{"compound": "Au3Ba2Zn", "space_group": "Fmmm, orthorhombic", "method": "r²SCAN", "shortest Au–Zn distance [Å]": 2.60, "shortest Ba–Au distance [Å]": 3.45}
{"compound": "CsNa2SbSe4", "space_group": "I-42m, tetragonal", "system": "uniaxial strain ∥ [100]: +1.6%, transverse dimensions constant", "method": "mBEEF", "CBM effective mass [m_e]": 1.14}